formula; space group; theory; result
ScTiSn; I4/mmm; r²SCAN; "conventional cell volume (12 atoms) 261.2 Å³; volume per atom 21.77 Å³"
Zr6Ga2FeN3; C2/m, No. 12; r²SCAN; conventional cell volume (24 atoms) 383.0 Å³